Computed values

CrZr<sub>6</sub>I<sub>12</sub> [R-3, No. 148]; r²SCAN+rVV10; elastic modulus c<sub>11</sub> 47.8 GPa; elastic modulus c<sub>12</sub> 11.9 GPa; elastic modulus c<sub>13</sub> 10.1 GPa; elastic modulus c<sub>33</sub> 36.6 GPa; elastic modulus c<sub>44</sub> 15.2 GPa; elastic modulus c<sub>14</sub> 1.3 GPa